First-principles data

r²SCAN+rVV10 gives Sr2PtBr (P21/m) an energy above hull of 7 meV/atom, a cohesive energy of 4.26 eV/atom, a states at Fermi level of 0.38 per eV per atom, an unenhanced Sommerfeld coefficient of 3.56 mJ/(mol K²), a density of 6.32 g/cm³ and a formation energy with spin-orbit coupling of -1.356 eV/atom. r²SCAN predicts that PdPt7Bi2Sb2 (I4/mmm) has an energy above hull of 38 meV/atom, a cohesive energy of 4.71 eV/atom, a states at Fermi level of 0.59 per eV per atom, an unenhanced Sommerfeld coefficient of 16.6 mJ/(mol K²), a density of 14.16 g/cm³ and a formation energy with spin-orbit coupling of -0.198 eV/atom. r²SCAN gives Ca2Au3In (Fmmm) an energy above hull of 57 meV/atom, a cohesive energy of 3.51 eV/atom, a states at Fermi level of 0.46 per eV per atom, an unenhanced Sommerfeld coefficient of 6.48 mJ/(mol K²), a density of 9.37 g/cm³ and a formation energy with spin-orbit coupling of -0.715 eV/atom. r²SCAN gives HoGa2 (P6/mmm) an energy above hull of 0.0 meV/atom, a states at Fermi level of 0.35 per eV per atom, an unenhanced Sommerfeld coefficient of 2.46 mJ/(mol K²) and a density of 8.27 g/cm³. r²SCAN predicts that Co2ZnAl (Fm-3m) has an energy above hull of 96 meV/atom, a cohesive energy of 3.83 eV/atom, a states at Fermi level of 0.31 per eV per atom, an unenhanced Sommerfeld coefficient of 2.96 mJ/(mol K²) and a density of 7.60 g/cm³. r²SCAN gives Sr8InAl2 (Immm) an energy above hull of 88 meV/atom, a cohesive energy of 2.31 eV/atom, a states at Fermi level of 0.39 per eV per atom, an unenhanced Sommerfeld coefficient of 10.1 mJ/(mol K²) and a density of 3.36 g/cm³. r²SCAN gives Fe3CoGa (Cm) an energy above hull of 57 meV/atom, a cohesive energy of 4.43 eV/atom, a states at Fermi level of 0.44 per eV per atom, an unenhanced Sommerfeld coefficient of 5.25 mJ/(mol K²) and a density of 8.23 g/cm³. r²SCAN gives BaAg5In (I-4m2) an energy above hull of 27 meV/atom, a cohesive energy of 2.87 eV/atom, a states at Fermi level of 0.31 per eV per atom, an unenhanced Sommerfeld coefficient of 5.18 mJ/(mol K²) and a density of 8.56 g/cm³. r²SCAN predicts that Ra2ScCmO6 (Fm-3m) has an energy above hull of 9 meV/atom, a cohesive energy of 5.81 eV/atom, a states at Fermi level of 0.26 per eV per atom, an unenhanced Sommerfeld coefficient of 0.73 ×10⁻⁴ k_B/K per atom, a density of 8.86 g/cm³ and a net moment of 5 μB per formula unit. r²SCAN predicts that La2IrCu2 (C2/m) has an energy above hull of 49 meV/atom, a cohesive energy of 4.95 eV/atom, a states at Fermi level of 0.68 per eV per atom, an unenhanced Sommerfeld coefficient of 8.00 mJ/(mol K²), a density of 8.66 g/cm³ and a formation energy with spin-orbit coupling of -0.388 eV/atom. r²SCAN gives TiAuZnAl (Pmmm) an energy above hull of 28 meV/atom, a cohesive energy of 3.71 eV/atom, a states at Fermi level of 0.47 per eV per atom, an unenhanced Sommerfeld coefficient of 4.48 mJ/(mol K²), a density of 8.96 g/cm³ and a formation energy with spin-orbit coupling of -0.433 eV/atom. r²SCAN gives YPd6Cu (P4/mmm) an energy above hull of 38 meV/atom, a cohesive energy of 4.52 eV/atom, a states at Fermi level of 0.89 per eV per atom, an unenhanced Sommerfeld coefficient of 16.88 mJ/(mol K²) and a density of 10.44 g/cm³. r²SCAN predicts that La2MnNbN5 (Cmc21) has an energy above hull of 70 meV/atom, a cohesive energy of 5.82 eV/atom, a states at Fermi level of 0.10 per eV per atom, an unenhanced Sommerfeld coefficient of 2.16 mJ/(mol K²) and a density of 6.63 g/cm³. r²SCAN predicts that LaTiN2 (Pmmn) has an energy above hull of 22 meV/atom, a cohesive energy of 6.26 eV/atom, a states at Fermi level of 0.39 per eV per atom, an unenhanced Sommerfeld coefficient of 3.64 mJ/(mol K²) and a density of 6.37 g/cm³. r²SCAN predicts that PdPtCu2 (P4/mmm) has an energy above hull of 19 meV/atom, a cohesive energy of 4.53 eV/atom, a states at Fermi level of 0.67 per eV per atom, an unenhanced Sommerfeld coefficient of 6.36 mJ/(mol K²), a density of 13.32 g/cm³ and a formation energy with spin-orbit coupling of -0.128 eV/atom. r²SCAN predicts that MgMnAu2 (P4/mmm) has an energy above hull of 23 meV/atom, a cohesive energy of 3.40 eV/atom, a states at Fermi level of 0.35 per eV per atom, an unenhanced Sommerfeld coefficient of 3.28 mJ/(mol K²), a density of 11.53 g/cm³ and a formation energy with spin-orbit coupling of -0.468 eV/atom.